NbSn4S8Se2 in P3m1, no. 156 by rev-vdW-DF2 -> unit cell volume (Z = 1) 341.7 Å³
Cu3AuZn2 in C2/m by r2SCAN meta-GGA -> unit cell volume 317.8 Å³, number of formula units Z 4, volume per atom 13.24 Å³
Mn3P in P6_322, no. 182 by r2SCAN meta-GGA (remark: not the ground state; doubtful) -> unit cell volume 120.1 Å³, number of formula units Z 2
ordered GaTe0.125Se0.875 in P3m1, no. 156 by PBE+D3(BJ) -> unit cell volume 404.5 Å³, number of atoms in the cell 16